Computed values

Task: estimate the r2SCAN meta-GGA result for PS$_4$Sm (I4$_1$/acd) (600 K).
Answer: lattice thermal conductivity (a) 1.0 W/(m K), lattice thermal conductivity (b) 1.0 W/(m K) and lattice thermal conductivity (c) 1.1 W/(m K)

Q: What does r2SCAN meta-GGA give for Hg-1212 (Hg-1212) (300 K)?
A: The lattice thermal conductivity is 3.4 W/(m K), the isotopically pure lattice thermal conductivity is 3.4 W/(m K), the lattice thermal conductivity in 100 nm grains is 2.6 W/(m K), the lattice thermal diffusivity is 1.5 mm²/s, the isochoric heat capacity is 2.23 MJ/(m³ K) and the heat capacity weighted anharmonic linewidth percent of frequency is 3.5.

Q: What does r2SCAN+rVV10 give for Cs$_2$GeS$_4$ (C2/m) (300 K)?
A: The lattice thermal conductivity (a) is 0.74 W/(m K), the lattice thermal conductivity (b) is 0.78 W/(m K) and the lattice thermal conductivity (c) is 0.63 W/(m K).

Q: What does r2SCAN meta-GGA give for B$_4$Ti$_3$ (Immm) (600 K) (remark: metallic, and in good metals electrons carry most of the heat; by r2SCAN, their part is 56 W/(m K) at 300 K; the lattice part leaves out scattering by electrons, so may be too high)?
A: The lattice thermal conductivity (a) is 44 W/(m K), the lattice thermal conductivity (b) is 39 W/(m K) and the lattice thermal conductivity (c) is 30 W/(m K).

Q: What does r2SCAN+rVV10 give for C8H4CuN4NiS4 (P42/mmc) (at 300 K)?
A: The lattice thermal conductivity (a) is 1.3 W/(m K) and the lattice thermal conductivity (b) is 1.3 W/(m K).

Task: estimate the r2SCAN meta-GGA result for Cs$_2$I$_6$O$_{18}$Sn (R$\bar{3}$) (600 K).
Answer: lattice thermal conductivity 0.75 W/(m K), isotopically pure lattice thermal conductivity 0.75 W/(m K), lattice thermal conductivity in 100 nm grains 0.71 W/(m K), lattice thermal diffusivity 0.34 mm²/s, isochoric heat capacity 2.20 MJ/(m³ K) and heat capacity weighted anharmonic linewidth percent of frequency 7.8

Q: What does r2SCAN meta-GGA give for AlInO$_3$ (Pnma) (600 K)?
A: The lattice thermal conductivity (a) is 3.6 W/(m K), the lattice thermal conductivity (b) is 3.5 W/(m K) and the lattice thermal conductivity (c) is 3.7 W/(m K).

Q: What does r2SCAN+U give for Y3MnO6 (Cmc21) (at 300 K)?
A: The lattice thermal conductivity is 3.3 W/(m K), the isotopically pure lattice thermal conductivity is 3.3 W/(m K), the lattice thermal conductivity in 100 nm grains is 2.4 W/(m K), the lattice thermal diffusivity is 1.3 mm²/s, the isochoric heat capacity is 2.55 MJ/(m³ K) and the heat capacity weighted anharmonic linewidth percent of frequency is 3.3.